Computed values

Task: estimate the r²SCAN+rVV10 result for CaHI [P4/nmm].
Answer: density 3.97 g/cc, formation energy with respect to competing phases -33 meV/atom and E_coh 3.31 eV per atom
In experiments on it, the density is 3.76 g/cm³ (PbFCl type).